## MgAg6Zn5 (Immm)
r2SCAN results
shear modulus: 27.6 GPa
Young's modulus: 75.7 GPa
Poisson ratio: 0.37
density: 8.72 g/cm³
hydrostatic bulk modulus: 99.3 GPa
universal anisotropy index: 8.9

## Ti4C3Bi (R-3m)
PBEsol results
lowest optical phonon at the zone centre (negative if imaginary): 50.90 cm⁻¹

## AgMnF4·4H2O (P21/m)
r2SCAN+U+rVV10 results
formation energy: -1.5 eV per atom

## CuAl3As2Se2 (P-4m2), at 600 K
r2SCAN results
frequency below which heat is carried (50%): 44 cm-1
frequency below which heat is carried (90%): 116 cm-1